At the HSEsol level, the tantalum vanadium oxide Ta3VO8 in P2/m (remark: another spin order may be lower) shows a total spin moment of 3.00 μB per formula unit.
At the r²SCAN level, the magnesium molybdenum oxide MgMo2O5 in Cmcm shows a total magnetic moment per formula unit of 0.00 μB.
According to r2SCAN+rVV10, Sc2CuPTe2 in R3m has a total spin moment per formula unit of 0.00 μB.
According to r2SCAN+U, the tungsten molybdenum oxide WMo2O6 in P321 has a total spin moment per formula unit of 6.00 μB.
According to r2SCAN+rVV10, SnGe3Te4 in R-3m has a total spin moment of 0.00 μB/formula unit.
According to vdW-DF-cx, the gadolinium scandium sulfide GdScS3 in Pnma (remark: in its own antiferromagnetic order) has a net magnetic moment of 0.00 μB per formula unit.
At the r²SCAN level, intermetallic ThPt2 in I4/mmm shows a magnetic moment of 0.00 μB per formula unit.
According to GGA-PBE, NaHf4S8 in F-43m has a net moment of 0.00 μB/formula unit.
According to GGA-PBE, intermetallic Nb3Mn8Al in P3m1 (remark: other calculations of this phase find no net moment) has a net magnetic moment per formula unit of 1.09 μB.
According to r²SCAN, the manganese cobalt germanide Mn2Co7Ge3 in I4/mmm has a net moment of 15.65 μB/formula unit.
At the OFR2 level, MnP-type IrSi in Pnma shows a total magnetic moment of 0.00 μB/formula unit.
At the r²SCAN level, the titanium tantalum oxide Ti2Ta2O9 in C2/m shows a total spin moment of 0.00 μB per formula unit.